DFT results

crystal, space group, functional, remark, result
U2Np3NbN6, C2/m, r²SCAN, -, unit-cell volume (Z = 2) 334.3 Å³; volume per atom 13.93 Å³
cubic FePd, Pm-3m, PBE, not the ground state, cell volume V 28.34 Å³; number of formula units Z 1
cubic ReRb2Br6, Fm-3m, PET-OMat-S (machine-learned potential), not the ground state, unit cell volume (Z = 4) 1270 Å³
orthorhombic Bi2AlIn, Pmn21, PBEsol, -, cell volume 278.5 Å³; number of formula units Z 2
HfZr2TiSe8, I-42m, PBE, -, cell volume 575.0 Å³; number of atoms in the cell 24
orthorhombic GaZnAsO, Pca21, r²SCAN, -, volume of the unit cell 264.7 Å³; number of atoms in the cell 16
cubic TlKCl2, Fm-3m, r²SCAN, -, unit cell volume (16 atoms) 442.3 Å³
HfMo4N4, I4/m, r²SCAN, -, volume of the conventional unit cell 199.3 Å³; number of formula units Z 2
trigonal Al2Mn3PdZr2, P3m1, SevenNet-0 (machine-learned potential), -, conventional cell volume (8 atoms) 127.1 Å³; volume per atom 15.89 Å³
In2Ga2As3Sb, R3m, GFN1-xTB (tight binding), -, unit cell volume (hexagonal axes) 638.4 Å³; number of atoms in the cell 24
tetragonal Tl10Os3Eu2, P4/mbm, PBE+U, -, unit cell volume 736.8 Å³; number of formula units Z 2
trigonal LuNaO2, P-3m1, PBEsol, -, cell volume (4 atoms) 53.76 Å³; volume per atom 13.44 Å³
ScB4N5, Imm2, r²SCAN, -, unit cell volume (20 atoms) 144.4 Å³
orthorhombic AgCsSe, Cmcm, r²SCAN+rVV10, -, unit cell volume (Z = 4) 418.8 Å³
monoclinic HgAg2K3F9, C2/m, r²SCAN, -, unit cell volume 497.4 Å³; number of formula units Z 2; volume per atom 16.58 Å³
Li3Ba3SbBi2, P-62m, r²SCAN, -, volume of the conventional unit cell (Z = 1) 304.7 Å³